Simulation summary

GGA-PBEsol predicts that Cd3HgTeS3 (space group Cm) has a volume of the conventional unit cell of 433.6 Å³ and a number of formula units Z of 2. GGA-PBEsol predicts that Ba5CdO6 (space group Pmmm) has a volume of the conventional unit cell (Z = 1) of 231.6 Å³. r2SCAN+U predicts that Cs2Cu2Mo3O12 (space group P2_12_12_1) has a volume of the conventional unit cell of 1290 Å³ and a number of atoms in the cell of 76. PET-MAD-S 1.6 (machine-learned potential) gives Ta3Nb7 (space group C2/m) a volume of the conventional unit cell of 364.7 Å³ and a number of formula units Z of 2. GGA-PBEsol predicts that LaCo3Cu2 (space group P6/mmm) has a volume of the conventional unit cell of 85.22 Å³, a number of formula units Z of 1 and a volume per atom of 14.20 Å³. PBE+U predicts that Cs2Li4Fe2O5 (space group P21/c) has a volume of the conventional unit cell of 455.3 Å³ and a number of formula units Z of 2. r2SCAN meta-GGA gives olivine-type Ca2SiSe4 a volume of the conventional unit cell of 794.9 Å³, a number of atoms in the cell of 28 and a volume per atom of 28.39 Å³. GGA-PBEsol gives LaAuO3 (space group Pbcm) a volume of the conventional unit cell (20 atoms) of 296.0 Å³ and a volume per atom of 14.80 Å³. TM gives Pt (platinum) (space group P6_3/mmc) a volume of the conventional unit cell (4 atoms) of 60.35 Å³. EAM (force field) gives Au4AgCuAl2 (space group R-3m) a volume of the conventional unit cell (hexagonal axes, Z = 3) of 398.2 Å³. GGA-PBEsol gives Mg2HfGeSe6 (space group R3) a volume of the conventional unit cell (hexagonal axes, 30 atoms) of 692.9 Å³ and a volume per atom of 23.10 Å³. r2SCAN meta-GGA predicts that Be2SnGeSb2As2 (space group C2) has a volume of the conventional unit cell of 381.7 Å³ and a number of formula units Z of 2. PET-OMat-S (machine-learned potential) gives La2PTe (space group P4/mmm) a volume of the conventional unit cell of 123.5 Å³ and a number of formula units Z of 1. HSE06 hybrid DFT gives La3Ga5HfO14 (space group P321) a volume of the conventional unit cell (23 atoms) of 307.7 Å³ and a volume per atom of 13.38 Å³. GGA-PBEsol predicts that Rb3Cd2Br2F5 (space group I4/mmm) has a volume of the conventional unit cell (Z = 2) of 515.0 Å³. PET-MAD-S 1.6 (machine-learned potential) predicts that K2PbBiSb (space group Ima2) has a volume of the conventional unit cell (20 atoms) of 874.6 Å³. HSE06 hybrid DFT predicts that Mo4Rh8Co3Ir (space group Cm) (remark: doubtful) has a volume of the conventional unit cell of 434.4 Å³ and a number of formula units Z of 2. r2SCAN meta-GGA gives Ba3Sr2Al5Sn (space group P-6m2) a volume of the conventional unit cell (11 atoms) of 345.4 Å³. r2SCAN meta-GGA gives NdPtIn (space group P-62m) a volume of the conventional unit cell (Z = 3) of 207.4 Å³ and a volume per atom of 23.04 Å³. HSEsol gives LaMn2Ge2 (space group Fmmm) a volume of the conventional unit cell of 399.3 Å³ and a number of formula units Z of 4. vdW-DF-cx gives SnO2 (tin dioxide) (space group P4_2/nmc) a volume of the conventional unit cell (6 atoms) of 70.54 Å³. GGA-PBEsol gives AgIn4AlTe8 (space group P-42m) a volume of the conventional unit cell of 470.5 Å³ and a number of atoms in the cell of 14. GGA-PBEsol gives bcc palladium a volume of the conventional unit cell (2 atoms) of 29.41 Å³. HSE06 hybrid DFT predicts that BaCaNi2Ru2Ge4 (space group C222) has a volume of the conventional unit cell of 372.4 Å³ and a number of formula units Z of 2.